Calculated properties

DFT (PBEsol) run on CdCN2 [No. 166], at 10 GPa finished: change in volume = -8.670 %
r2SCAN+rVV10 run on tetragonal LiYF4 finished: density = 4.05 g/cm³, energy above competing phases = 1 meV/atom, cohesive energy = 5.68 eV/atom [experimental value: density 3.99 g/cm³ (scheelite, 300 K)]